Simulation summary

According to r²SCAN+rVV10 with HSE06 band edges, a cesium self-interstitial (Cs(i)) in CsOH·3H2O in P21/c (in the growth that favours it most) has an E_form at the VBM (q = +1) of -1.81 eV and an E_form at the VBM (q = 0) of 4.58 eV.

At the r2SCAN level, ZrAgGaAl in Pmmm shows an elastic modulus c11 of 177 GPa, an elastic modulus c12 of 86.5 GPa, an elastic modulus c13 of 73.0 GPa, an elastic modulus c22 of 177 GPa, an elastic modulus c23 of 86.8 GPa and an elastic modulus c33 of 173 GPa.